Computed values

| formula | theory | E(VB) − E(VB−1) in the spin channel of the valence-band maximum [eV] |
|---|---|---|
| erythrosiderite (K2FeCl5·H2O) | r²SCAN+U | 0.00 |